Computed values

formula	space group	functional	cell volume per atom [Å³ per atom]
triclinic KBiTi2O6	#1	DFT-r2SCAN	12.4